First-principles data

C6H10Cl4CuN8 (P21/c) / r2SCAN+rVV10 / shortest C–H bond length 1.08 Å / shortest N–N bond length 1.29 Å / shortest C–N bond length 1.32 Å / shortest C–Cl bond length 1.79 Å / shortest Cu–N bond length 1.97 Å / shortest Cu–Cl bond length 2.31 Å
AuRb2AsS4 (P21/m, monoclinic) / r2SCAN+rVV10 / shortest As–S bond length 2.14 Å / shortest Au–S bond length 2.30 Å / shortest Rb–S bond length 3.30 Å